DFT results

Within r2SCAN, ordered Sr0.5Ca0.5Si2 (space group P-3m1) is found to have a density of states at the Fermi level of 0.17 per eV per atom.